First-principles data

Formula	Space group	Method	Volume of the unit cell (72 atoms) [Å³]
SnFe$_{3}$Mg$_{4}$P$_{16}$O$_{48}$	#2	r2SCAN+U	894.2